| compound | symmetry | theory | result |
|---|---|---|---|
| AsBeGaTe | Pmn21, #31 | r2SCAN meta-GGA | unit cell volume (Z = 2) 181.4 Å³ |
| Cd5Rh2 | Pbam, #55 | r2SCAN meta-GGA | conventional cell volume 264.3 Å³; number of atoms in the cell 14 |
| N2SeZr2 | C2/m, #12 | r2SCAN meta-GGA | unit cell volume 153.5 Å³; number of atoms in the cell 10 |
| wurtzite AsIn | - | GGA-PBE | unit-cell volume (4 atoms) 117.6 Å³ |
| pyrite-type RuS2 | - | MACE-MPA-0 (a learned potential that was trained on PBE), at its own relaxed structure and not DFT's | unit-cell volume 183.8 Å³; number of formula units Z 4 |
| Tl2PtI5Cl | P21 | r2SCAN+rVV10 | unit cell volume 616.5 Å³; number of atoms in the cell 18 |
| Cr3Si4Ta | R3, #146 | r2SCAN meta-GGA | unit cell volume (hexagonal axes, Z = 3) 310.4 Å³ |
| Ge3HfO8 | I4/mmm, #139 | GGA-PBE | cell volume V (24 atoms) 237.6 Å³; volume per atom 9.900 Å³ |
| Al3La2O9Y | Cmmm, #65 | GGA-PBEsol | cell volume V (30 atoms) 313.9 Å³ |
| SrPdCu4 | P-6m2 | HISS+SOC | unit-cell volume (Z = 1) 101.1 Å³; volume per atom 16.85 Å³ |
| HgS | Pmn21 | r2SCAN+rVV10 | cell volume V (12 atoms) 284.9 Å³ |
| L12 Cu3Pt | - | DFT-LDA | unit cell volume 47.86 Å³; number of formula units Z 1; volume per atom 11.97 Å³ |
| BaSrTe6Ti2 | P-6m2, #187 | MACE-MPA-0 (machine-learned potential) | unit-cell volume (10 atoms) 312.2 Å³; volume per atom 31.22 Å³ |
| CoCu4FeTa2 | Cmmm, #65 | r2SCAN meta-GGA | unit cell volume (16 atoms) 201.0 Å³ |
| Ag2IrF8 | C2/m | r2SCAN+rVV10 | volume of the unit cell 308.0 Å³; number of atoms in the cell 22 |
| AlAs2GaSe4Zn4 | P2, #3 | r2SCAN meta-GGA | volume of the unit cell (12 atoms) 274.2 Å³ |